* monoclinic PbHg2S3 (#9), on the lattice of CdHg2S3: r²SCAN0 calculated energy gap 2.93 eV
* Rb3La2YSe6 (C2/m): HSE06 calculated energy gap 2.93 eV